First-principles data

* tetragonal ZnBa₂F₆ (space group No. 139): DFT-HSE06 static dielectric constant 23.0
* trigonal Sr₂H₃I (space group No. 164): DFT-PBE static dielectric constant 12.6
* anatase-type ZrO2 (space group I41/amd): DFT-PBEsol static dielectric constant 15.5 [measured: ZrO2 (phase not stated): static permittivity 25 (gate dielectric)]
* defect chalcopyrite mercury thiogallate: DFT-PBEsol static dielectric constant 11.5
* cubic calcium hexafluorozirconate (space group No. 225): DFT-r2SCAN static dielectric constant 5.4
* rhombohedral NbTaLi₂O₆ (space group No. 146): DFT-PBEsol static dielectric constant 40.9
* TlSCN (space group Pbcm): r2SCAN+rVV10 static dielectric constant 17.1
* orthorhombic SnHfO₄ (space group No. 65), +2% biaxial strain in the (001) plane: DFT-PBEsol static dielectric constant 17.8